DFT results

Al2Au4CuMg (R-3m); r2SCAN meta-GGA; mean Bader charge (Mg): 1.64 e; mean Bader charge (Cu): 0.33 e; mean Bader charge (Au): -1.38 e; mean Bader charge (Al): 1.78 e
β-BLi3N2, substitutional Si on the B site; r2SCAN with HSE06 band edges; unpaired electrons (charge +1): 0.00; unpaired electrons (charge -1): 0.00; unpaired electrons (charge -2): 1
GeO5Y2 (C2/c); r2SCAN meta-GGA; nearest neighbours (Ge–O): 1.73 Å; nearest neighbours (Y–O): 2.20 Å
Mg4In5Ga (P4/mmm); r2SCAN meta-GGA; nearest neighbours (In–Ga): 3.11 Å; nearest neighbours (Mg–In): 3.14 Å
C2CdNiO6 (R-3), -1% biaxial strain in the (0001) plane; r2SCAN meta-GGA; net magnetic moment: 0.2 μB per atom
CuAlS2 (101) on a Ba4As2O (101) substrate; r2SCAN+rVV10 with HSE06 band edges; valence offset (film less substrate): -1.88 eV; conduction offset (film less substrate): 0.13 eV
ReB4 (P63/mmc); HSE06 hybrid DFT; elastic constant C33: 1094 GPa; elastic constant C44: 207 GPa; elastic constant C66: 246 GPa
Bi3S3Se (P21/m); r2SCAN+rVV10 (remark: has imaginary modes; without LO-TO splitting); highest zone-center phonon frequency: 278 cm⁻¹
B2CaO4(I), (001) surface plane, terminated by O over B, from the bulk band edges; r2SCAN meta-GGA; surface electron affinity: 0.5 eV
HfNa2S6U2 (C2/m); r2SCAN meta-GGA; magnetisation: 0.26 T; spin polarisation at Fermi level: 100 %
CsGeO3Rb (C2/m); r2SCAN meta-GGA; volume: 21 Å³ per atom
Cl6MnZn (P-31m); r2SCAN+U+rVV10; energy above hull: 70 meV/atom; density: 2.94 g/cm³
GeLa8Sb5 (I-4); r2SCAN+rVV10; field gradient Vzz (Ge): 4.70 ×10²¹ V/m²; field gradient's asymmetry (Ge): 0.00; quadrupole coupling size (Ge): 22.3 MHz; highest NQR line (Ge): 3.71 MHz
alpha-GaO4P (P3121); r2SCAN meta-GGA; mean electron effective mass: 0.51 electron masses
CoPt2Cu (R-3m); r2SCAN meta-GGA; log moment slope with log volume: 0.29; hydrostatic bulk modulus: 217 GPa
bixbyite O3Y2, Pt interstitial; r2SCAN with HSE06 band edges (remark: further charges may be stable); transition level above valence band (+4/+3): 1.40 eV; transition level below conduction band (+4/+3): 4.25 eV; transition level above valence band (+3/+2): 1.57 eV; transition level below conduction band (+3/+2): 4.08 eV; transition level above valence band (+2/0): 2.38 eV; transition level below conduction band (+2/0): 3.28 eV